Simulation summary

* B₃PSb₂ (P3m1, #156): PET-OMat-S (machine-learned potential) cell volume (Z = 1) 96.76 Å³
* N₂SiSn (P-6m2, #187): LDA cell volume 56.02 Å³, number of formula units Z 1, volume per atom 14.01 Å³